DFT results

monoclinic MgSrB2O5 [P21/c], V_B, crystallographic site 4e, x/a = 0.18, y/b = 0.09, z/c = 0.43 | r2SCAN with HSE06 band edges | (−/2−) CTL above the VBM 3.70 eV | (−/2−) CTL below the CBM 2.92 eV | (2−/3−) CTL above the VBM 3.80 eV | (2−/3−) CTL below the CBM 2.82 eV
triclinic Co4Y3Ca9O24 [P1] | r2SCAN+U | average Ca Bader charge 1.58 e | average Y Bader charge 2.22 e | average Co Bader charge 1.75 e | average O Bader charge -1.16 e
orthorhombic ordered Rb0.5K1.5S [Pmc21] | r2SCAN+rVV10 shifted to the HSE06 gap | n (E ∥ a, λ = 589 nm) 1.89 | nb(589 nm) 1.91 | refractive index along the c axis at 589 nm 1.90
trigonal Ag2BaS2 [P-3m1] | PBEsol | wavenumber of the lowest-lying optical phonon at the Brillouin zone centre (negative if imaginary) 53.77 1/cm
cubic Fe3MnNb4 [Im-3m] | LDA (remark: doubtful: it includes the strain energy of another functional's geometry) | energy of mixing ΔE_mix (reference states: NbMn and NbFe, both in space group Pm-3m) 2.028 meV per atom
orthorhombic PdCaSb [Pnma] | r2SCAN | Pd 4d orbital occupancy per atom 9.5 | Pd 4d-band center vs. EF (occupied states) -3.05 eV | Sb 5s orbital occupancy per atom 1.7 | Sb 5s-band center vs. EF (occupied states) -9.69 eV | Sb 5p orbital occupancy per atom 4.1 | Sb 5p-band center vs. EF (occupied states) -2.88 eV
monoclinic Y(CH3ON)2(HCO2)3 [C2] | r2SCAN | elastic tensor component C11 79.0 GPa | elastic tensor component C12 31.3 GPa | elastic tensor component C13 27.9 GPa | elastic tensor component C22 43.5 GPa | elastic tensor component C23 25.7 GPa | elastic tensor component C33 66.0 GPa
zinc blende CdSe [F-43m], p-type conduction | HSE06 + spin-orbit coupling | peak τ-scaled power factor σS²/τ at 300 K 6.5 ×10¹⁰ W/(m K² s) | peak τ-scaled power factor σS²/τ at 600 K 23 ×10¹⁰ W/(m K² s) | peak τ-scaled power factor σS²/τ at 900 K 49 ×10¹⁰ W/(m K² s)
monoclinic SnTe5 [P2/m] | r2SCAN+rVV10 (remark: metallic, and in good metals electrons carry most of the heat) | bulk/shear modulus ratio 3.19 | longitudinal sound velocity vL 2.91 km/s | transverse speed of sound 1.37 km/s | average speed of sound 1.54 km/s | Debye temp. 144 K | κ_min 0.31 W/m-K
rhombohedral ScLu3O6 [R-3], F_O, at (0.03, 0.21, 0.4), Wyckoff 18f | r2SCAN with HSE06 band edges | number of unpaired spins in charge state +1 0.00 | number of unpaired spins in charge state 0 1 | number of unpaired spins in charge state -1 0.00
cubic ZnN [F-43m], at the lattice parameters of CoN | BEEF-vdW (remark: without LO-TO splitting) | highest Γ-point phonon frequency 594 1/cm
orthorhombic Al7Pt5 [Amm2] | HSE06 | calculated band-gap energy 0.00 eV
orthorhombic Bi3Pt2PdIr6Hf6Sc3Sb6 [Imm2], gap: HSE06, wavelength: 365, period: 100, width: 28, height: 150 | Meep, on r2SCAN with the gap of HSE06 | 365 nm extinction ratio as a wire-grid polarizer 58.6 dB | WGP transmittance at 365 nm 63 %
hexagonal GaRhNb [P63/mmc] | r2SCAN | Ga 4p orbital occupancy per atom 2.2 | Ga 4p-band center vs. EF (occupied states) -3.65 eV
hexagonal Ni3La2Ge [P-6m2], +1% isotropic strain within the (0001) plane | MACE-MPA-0 (machine-learned potential) | wavenumber of the lowest-lying optical phonon at the Brillouin zone centre (negative if imaginary) 71.38 1/cm
tetragonal Al4AuRh3 [P4/mmm] | r2SCAN | density of states at the Fermi level 0.24 per eV per atom
rhombohedral HfCo2NiO6 [R3], +1.6% isotropic strain within the (0001) plane | HISS | calculated band-gap energy 3.60 eV
rhombohedral FeMn3O8 [R-3m] | r2SCAN+U+rVV10 | bulk/shear modulus ratio 1.59 | longitudinal sound velocity vL 5.62 km/s | transverse speed of sound 3.28 km/s | average speed of sound 3.64 km/s | Debye temp. 497 K | κ_min 1.4 W/m-K
monoclinic Fe2Mn [C2/m] | r2SCAN | compression modulus 116 GPa
tetragonal AuZr2Sc [P4mm] | r2SCAN | plasma frequency 3.02 eV | r.m.s. Fermi speed 3.31 ×10⁵ m/s | figure of merit ρ0λ 19.5 ×10⁻¹⁶ Ω m² | minimum plasma frequency 2.75 eV | ωp,max 3.14 eV | ρ0λ along the best axis 18.5 ×10⁻¹⁶ Ω m²
InAsSb (Sb fraction 0.8125)/InAsSb (Sb fraction 0.6875) interface, (001) orientation, at the in-plane lattice constant of In0.8125Al0.1875Sb | HSE06 + spin-orbit coupling (remark: a layer has next to no gap) | conduction band offset ΔEc (positive if lower in InAs0.1875Sb0.8125) -0.122 eV | valence band offset ΔEv (positive if lower in InAs0.3125Sb0.6875) 0.015 eV | calculated energy gap of InAs0.1875Sb0.8125 -0.038 eV | calculated energy gap of InAs0.3125Sb0.6875 -0.145 eV
trigonal BiSnAl3KSb3 [P3m1] | r2SCAN | E_f -0.24 eV atom⁻¹
orthorhombic Al2Zn3Ba [Cmcm], V_Zn⁰, μ_Zn at the Zn-rich limit | r2SCAN | formation enthalpy 0.46 eV
tetragonal SnAg2Mg [P4/mmm] | LAK | cell volume per atom 21.0 Å^3/atom